DFT results

We ran DFT (r2SCAN) on Ca2Rh3Ir2B4 (Fmmm) and found that its V_zz(Ca) is -2.82 ×10²¹ V/m², its Ca quadrupolar asymmetry parameter η_Q is 0.84, its Ca NQCC (absolute value) is 2.78 MHz, its maximum calcium nuclear quadrupole resonance (NQR) frequency is 0.551 MHz, its V_zz(B) is 0.71 ×10²¹ V/m² and its B quadrupolar asymmetry parameter η_Q is 0.39.
We ran DFT (r2SCAN) on W5As4 (I4/m) and found that its V_zz(As) is 14.0 ×10²¹ V/m², its As quadrupolar asymmetry parameter η_Q is 0.68, its As NQCC (absolute value) is 105 MHz and its maximum arsenic nuclear quadrupole resonance (NQR) frequency is 56.7 MHz.
We ran DFT (r2SCAN) on HfFeP (P-62m) and found that its V_zz(Hf) is 7.68 ×10²¹ V/m², its Hf quadrupolar asymmetry parameter η_Q is 0.67, its Hf NQCC (absolute value) is 626 MHz, its maximum hafnium nuclear quadrupole resonance (NQR) frequency is 128 MHz, its V_zz(Fe) is -1.68 ×10²¹ V/m² and its Fe quadrupolar asymmetry parameter η_Q is 0.45.
We ran r2SCAN+U on LaUTiO6 (P-31c) and found that its V_zz(La) is -1.88 ×10²¹ V/m², its La quadrupolar asymmetry parameter η_Q is 0.00, its La NQCC (absolute value) is 9.38 MHz, its maximum lanthanum nuclear quadrupole resonance (NQR) frequency is 2.01 MHz, its V_zz(Ti) is 1.05 ×10²¹ V/m² and its Ti quadrupolar asymmetry parameter η_Q is 0.00.
We ran DFT (r2SCAN) on CsNaSiF6 (P312) and found that its V_zz(Cs) is -9.87 ×10²¹ V/m², its Cs quadrupolar asymmetry parameter η_Q is 0.00, its Cs NQCC (absolute value) is 0.818 MHz, its maximum cesium nuclear quadrupole resonance (NQR) frequency is 0.175 MHz, its V_zz(Na) is 1.18 ×10²¹ V/m² and its Na quadrupolar asymmetry parameter η_Q is 0.00.
When ScZrZn2Ga2 (P-3m1) is calculated with DFT (r2SCAN), the V_zz(Ga) is 5.06 ×10²¹ V/m², the Ga quadrupolar asymmetry parameter η_Q is 0.00, the Ga NQCC (absolute value) is 20.9 MHz and the maximum gallium nuclear quadrupole resonance (NQR) frequency is 10.5 MHz.
When La2MgN2I2 (I4/mmm) is calculated with r2SCAN+rVV10, the V_zz(La) is 8.33 ×10²¹ V/m², the La quadrupolar asymmetry parameter η_Q is 0.00, the La NQCC (absolute value) is 41.5 MHz, the maximum lanthanum nuclear quadrupole resonance (NQR) frequency is 8.89 MHz, the V_zz(Mg) is 5.86 ×10²¹ V/m² and the Mg quadrupolar asymmetry parameter η_Q is 0.00.
We ran r2SCAN+U on Ra2MnB6O12 (R-3) and found that its V_zz(Ra) is 19.1 ×10²¹ V/m², its Ra quadrupolar asymmetry parameter η_Q is 0.00, its V_zz(Mn) is -1.83 ×10²¹ V/m², its Mn quadrupolar asymmetry parameter η_Q is 0.00, its Mn NQCC (absolute value) is 14.6 MHz and its maximum manganese nuclear quadrupole resonance (NQR) frequency is 4.38 MHz.